First-principles data

According to DFT (r2SCAN), Ta4Mo (I4/m) has a conventional cell volume of 175.3 Å³ and a number of formula units Z of 2. At the PET-OMAD-S (machine-learned potential) level, CdHg4Te5 (I-4) shows a conventional cell volume (20 atoms) of 691.4 Å³. At the SevenNet-l3i5 (machine-learned potential) level, Na$_{2}$BrI (Imma) shows a conventional cell volume of 1002 Å³ and a number of formula units Z of 8. According to rev-vdW-DF2, ScBN2 (P-62m) has a conventional cell volume (Z = 3) of 128.3 Å³. At the DFT (r2SCAN) level, ZnGa2 (Fm-3m) shows a conventional cell volume (Z = 4) of 215.2 Å³ and a volume per atom of 17.93 Å³. At the DFT (r2SCAN) level, Pt$_{2}$TiSi (P6$_{3}$/mmc) shows a conventional cell volume of 123.5 Å³ and a number of formula units Z of 2. According to DFT (PBEsol), ordered TaSi$_{0.75}$Ge$_{0.25}$ (Pmmm) has a conventional cell volume of 125.3 Å³ and a number of atoms in the cell of 8. According to DFT (r2SCAN), Ta$_{4}$CN (C2/m) has a conventional cell volume of 162.9 Å³ and a number of atoms in the cell of 12. At the WC level, LaZnSi (P$\bar{6}$m2) shows a conventional cell volume (3 atoms) of 65.43 Å³. At the DFT (r2SCAN) level, V$_{12}$FeAl$_{3}$ (Pmmm) shows a conventional cell volume (16 atoms) of 213.8 Å³. According to r²SCAN+rVV10, GeCl2 (Pnma) has a conventional cell volume (Z = 4) of 342.7 Å³. At the DFT (PBEsol) level, IrRhNi4Al6 (I4mm) shows a conventional cell volume (Z = 2) of 296.2 Å³. According to TPSS, CsRbAgAuCl$_{6}$ (F$\bar{4}$3m) has a conventional cell volume of 1104 Å³ and a number of formula units Z of 4. At the DFT (r2SCAN) level, B1 ScN shows a conventional cell volume (Z = 4) of 91.73 Å³. According to r²SCAN+rVV10, LiIn$_{2}$PSe$_{2}$ (I$\bar{4}$m2) has a conventional cell volume of 307.7 Å³ and a number of atoms in the cell of 12. According to hybrid DFT (HSE06), CsTa₃O₆(SeO₃)₂ (P3̄m1, trigonal) has a conventional cell volume (18 atoms) of 288.9 Å³. According to DFT (r2SCAN), B$_{5}$N$_{2}$P$_{2}$As (Imm2) has a conventional cell volume (20 atoms) of 190.8 Å³. At the DFT (PBE) level, ZrVAl (Amm2) shows a conventional cell volume of 416.4 Å³, a number of formula units Z of 8 and a volume per atom of 17.35 Å³. According to optB88-vdW, NbWV$_{2}$Ge$_{2}$ (P4mm) has a conventional cell volume (6 atoms) of 91.35 Å³. At the hybrid DFT (HSE06) level, La$_{2}$CuO$_{4}$ (Cmce) shows a conventional cell volume (Z = 4) of 381.1 Å³. At the r²SCAN+U level, Cu2GaRhO4 (P-3m1) shows a conventional cell volume (8 atoms) of 90.64 Å³. At the SevenNet-0 (machine-learned potential) level, BaMn$_{2}$PAs (I4mm) shows a conventional cell volume of 196.2 Å³ and a number of atoms in the cell of 10. At the DFT (PBEsol) level, Y$_{4}$V$_{3}$GaO$_{12}$ (P$\bar{1}$) shows a conventional cell volume of 218.7 Å³ and a number of formula units Z of 1. At the DFT (LDA) level, CaSnF6 (Fm-3m) shows a conventional cell volume (32 atoms) of 567.4 Å³. At the DFT (r2SCAN) level, Ag$_{3}$HfTe$_{4}$ (P$\bar{4}$3m) shows a conventional cell volume (Z = 1) of 267.3 Å³. At the PET-OMat-S (machine-learned potential) level, In$_{2}$GaAlN$_{4}$ (Cm) shows a conventional cell volume (16 atoms) of 215.7 Å³. At the DFT (r2SCAN) level, Cu$_{6}$MoO$_{8}$ (Pm$\bar{3}$) shows a conventional cell volume (15 atoms) of 161.8 Å³. At the PET-OMat-S (machine-learned potential) level, AuCuV$_{2}$Se$_{4}$ (P$\bar{6}$m2) shows a conventional cell volume (Z = 1) of 155.3 Å³. According to rev-vdW-DF2, PbCdO$_{2}$ (P4/nmm) has a conventional cell volume (8 atoms) of 138.5 Å³. According to MACE-MPA-0 (machine-learned potential), NiPdSi (P$\bar{6}$2m) has a conventional cell volume of 115.3 Å³, a number of atoms in the cell of 9 and a volume per atom of 12.81 Å³. At the PET-OMat-S (machine-learned potential) level, ZnMg$_{3}$S$_{3}$Se (R3m) shows a conventional cell volume (hexagonal axes) of 558.3 Å³ and a number of formula units Z of 3. At the DFT (r2SCAN) level, Rb$_{3}$AgSe (Pnma) shows a conventional cell volume (20 atoms) of 995.4 Å³ and a volume per atom of 49.77 Å³.